DFT results

| Crystal | Space group | Case | Theory | Remark | min(ET − EV, EC − ET) for the deepest defect level [eV] | Donor ionization energy ΔED from the conduction band edge [eV] | Acceptor CTL w.r.t. VBM [eV] | Formation energy of interstitial H⁺ with the Fermi level at the valence band maximum [eV] |
|---|---|---|---|---|---|---|---|---|
| cubic Nd2MgSe4 | Fd-3m | H_i center | r²SCAN+rVV10, against HSE06's band edges | 4f levels left out | 0.63 | 0.63 | 1.20 | 0.22 |